PBEsol+D3(BJ) predicts that K₃AlF₆ (potassium aluminum fluoride) (space group R3̄) has a conventional cell volume (hexagonal axes, 30 atoms) of 446.5 Å³.